DFT results

BaBiAs2 (space group C2/m) by HSE06 with spin-orbit coupling -> narrowing of HSE06's band gap by spin-orbit coupling 0.00 eV
AuBiCa (space group F-43m) by HSE06 with spin-orbit coupling -> narrowing of HSE06's band gap by spin-orbit coupling 0.00 eV